Computed values

Formula  Symmetry  Functional  Result
monoclinic Ba$_{4}$PtHgI$_{2}$  P2/m, no. 10  r2SCAN+rVV10  N(E$_{F}$) including spin-orbit coupling 0.32 per eV per atom
trigonal Ta$_{3}$Cr$_{8}$Ga  P3m1, no. 156  r²SCAN  N(E$_{F}$) including spin-orbit coupling 0.52 per eV per atom
tetragonal TaPd$_{12}$In$_{3}$  P4/mmm, no. 123  r²SCAN  N(E$_{F}$) including spin-orbit coupling 0.34 per eV per atom
tetragonal Cu2 Ga1 Mn1 Te4  I-42m, tetragonal  r2SCAN+rVV10  N(E$_{F}$) including spin-orbit coupling 0.36 per eV per atom
orthorhombic BiCuNiO$_{4}$  Imma, no. 74  r2SCAN+U  N(E$_{F}$) including spin-orbit coupling 0.19 per eV per atom
hexagonal SnTaS$_{2}$  P$\bar{6}$m2, no. 187  r²SCAN  N(E$_{F}$) including spin-orbit coupling 0.31 per eV per atom
Cu2HgSnSe2S2  C2  r²SCAN  N(E$_{F}$) including spin-orbit coupling 0.005 per eV per atom
Mg6Ga3Sn  P21/c  r²SCAN  N(E$_{F}$) including spin-orbit coupling 0.24 per eV per atom
orthorhombic Zr$_{2}$GaTe  Cmcm, no. 63  r2SCAN+rVV10  N(E$_{F}$) including spin-orbit coupling 0.36 per eV per atom
Ag3Sn  Imm2  r²SCAN  N(E$_{F}$) including spin-orbit coupling 0.28 per eV per atom
monoclinic TaPdPt$_{4}$  C2/m, no. 12  r²SCAN  N(E$_{F}$) including spin-orbit coupling 0.52 per eV per atom
ScPt9Sn2  P4/mmm  r²SCAN  N(E$_{F}$) including spin-orbit coupling 0.43 per eV per atom
orthorhombic MoPt$_{3}$Si$_{4}$  Pnma, no. 62  r²SCAN  N(E$_{F}$) including spin-orbit coupling 0.20 per eV per atom
tetragonal Li$_{2}$Mg$_{2}$PdAuGa$_{2}$  P$\bar{4}$m2, no. 115  r²SCAN  N(E$_{F}$) including spin-orbit coupling 0.27 per eV per atom
rhombohedral Na$_{3}$Sc$_{3}$CrTe$_{8}$  R$\bar{3}$m, no. 166  r2SCAN+rVV10  N(E$_{F}$) including spin-orbit coupling 0.18 per eV per atom
tetragonal BaPt$_{2}$ZnSn  I$\bar{4}$m2, no. 119  r²SCAN  N(E$_{F}$) including spin-orbit coupling 0.50 per eV per atom
tetragonal La$_{2}$RuAuC  P4/mmm, no. 123  r²SCAN  N(E$_{F}$) including spin-orbit coupling 0.47 per eV per atom
orthorhombic Y$_{5}$Mn$_{2}$Te$_{2}$  Cmcm, no. 63  r2SCAN+rVV10  N(E$_{F}$) including spin-orbit coupling 0.51 per eV per atom
trigonal Ti$_{4}$Sn$_{2}$CO  P$\bar{3}$m1, no. 164  r²SCAN  N(E$_{F}$) including spin-orbit coupling 0.60 per eV per atom
orthorhombic Ba$_{6}$Au$_{5}$Ge  Cmmm, no. 65  r²SCAN  N(E$_{F}$) including spin-orbit coupling 0.73 per eV per atom
orthorhombic WPdPt$_{4}$  Pmmm, no. 47  r²SCAN  N(E$_{F}$) including spin-orbit coupling 0.72 per eV per atom
cubic Pu$_{3}$PbH  Pm$\bar{3}$m, no. 221  r²SCAN  N(E$_{F}$) including spin-orbit coupling 1.05 per eV per atom
hexagonal HfTiSnC  P$\bar{6}$m2, no. 187  r²SCAN  N(E$_{F}$) including spin-orbit coupling 0.41 per eV per atom
rhombohedral Cu$_{3}$Ir$_{3}$S$_{8}$  R$\bar{3}$m, no. 166  r²SCAN  N(E$_{F}$) including spin-orbit coupling 0.66 per eV per atom; cohesive energy with SOC 4.30 eV/atom
hexagonal Sc$_{3}$Au$_{5}$  P$\bar{6}$2m, no. 189  r²SCAN  N(E$_{F}$) including spin-orbit coupling 0.49 per eV per atom
tetragonal Rh$_{5}$Zn$_{2}$SnB$_{2}$  P4/mbm, no. 127  r²SCAN  N(E$_{F}$) including spin-orbit coupling 0.23 per eV per atom
tetragonal Ta$_{4}$Nb$_{5}$Ru  P4/mmm, no. 123  r²SCAN  N(E$_{F}$) including spin-orbit coupling 1.02 per eV per atom; cohesive energy with SOC 6.88 eV/atom
trigonal Ta$_{3}$Mn$_{7}$FeAl  P3m1, no. 156  r²SCAN  N(E$_{F}$) including spin-orbit coupling 0.72 per eV per atom; cohesive energy with SOC 4.53 eV/atom
hexagonal BaAg$_{3}$Au$_{2}$  P6/mmm, no. 191  r²SCAN  N(E$_{F}$) including spin-orbit coupling 0.49 per eV per atom
monoclinic Sn$_{3}$TeSe$_{6}$  P2$_{1}$/m, no. 11  r2SCAN+rVV10  N(E$_{F}$) including spin-orbit coupling 0.01 per eV per atom
hexagonal Ta$_{2}$AlB$_{6}$  P6/mmm, no. 191  r²SCAN  N(E$_{F}$) including spin-orbit coupling 0.22 per eV per atom; cohesive energy with SOC 6.63 eV/atom
tetragonal SrPtN  P4/mmm, no. 123  r²SCAN  N(E$_{F}$) including spin-orbit coupling 0.31 per eV per atom